First-principles data

crystal  symmetry  method  remark  heat of formation [eV/atom]
Zn3ScGaO6  R3m  r2SCAN  -  -2.24
TaPdCuIn  F-43m  RPA@r2SCAN  -  -0.14
Mn1 O11 P3 Sr2  P21/c  r2SCAN+U  -  -2.85
Br1 Cd1 Cl2  P-1  r2SCAN+rVV10  -  -1.02
Ga1 Ir1 Sr2  R3m  r2SCAN+rVV10  -  -0.47
copper thiophosphate (Cu3PS4)  P-43m  rSCAN  -  -0.35
Ag1 Au2 Ca2 In3 Y1  Amm2  PBEsol  -  -0.64
inverse Heusler Mn2CuSi  -  OFR2  doubtful: the cells may be in different spin or electronic states, so their differences needn't come from the stated change  -0.05
Cr3AgSe8  C2/m  r2SCAN  doubtful: it includes the strain energy of another functional's geometry  -0.22
Cl7 F1 Ge2 Ti1  Cm  rev-vdW-DF2  -  -1.45
Cu2 S1 Se2 Si1  Cmc21  HSE06  -  -0.46
Ca3 Ni2 Sn7  Cmmm  r2SCAN  -  -0.44
In2 N4 Sc1 Y1  P4/mmm  vdW-DF3-opt1  -  -0.94
C30H22  P-1  r2SCAN+rVV10  -  0.02
Hf1 In1 Nb2  P4/mmm  OFR2  -  -0.07
Cl6 Ti2 Tl1  C2/m  r2SCAN+U+rVV10  -  -1.72